Calculated properties

With HSE06@PBE, we obtain for β-Li$_3$Sb (-0.8% isotropic strain within the (001) plane) a calculated band gap E$_g$ of 1.17 eV. In the lab, unstrained Li3Sb (β, Fm-3m) shows a band gap of 1.25 eV.
Calculations on the (11-20) surface of TiSiC2 in P3m1 (9.7 Å film) with PW91 yield a calculated band gap E$_g$ of 0.96 eV.
With DFT (r2SCAN), we obtain for Lu$_2$Sr$_3$O$_6$ in R$\bar{3}$c a calculated band gap E$_g$ of 3.91 eV.
With DFT-PBE, we obtain for Zr$_2$F$_7$ in P2$_1$/m a calculated band gap E$_g$ of 0.10 eV.
With GW (G0W0 from PBE), we obtain for ZnBeS$_2$ in P$\bar{4}$m2 a calculated band gap E$_g$ of 4.18 eV.
Calculations on LaPbO$_2$Br in Cmcm with hybrid DFT (HSE06) yield a calculated band gap E$_g$ of 3.93 eV.
With r²SCAN+D3, we obtain for CsNH$_2$ in P2$_1$/m a calculated band gap E$_g$ of 2.65 eV.
Calculations on Pd$_2$TlSe$_3$ in R$\bar{3}$m with hybrid DFT (HSE06) yield a calculated band gap E$_g$ of 0.89 eV.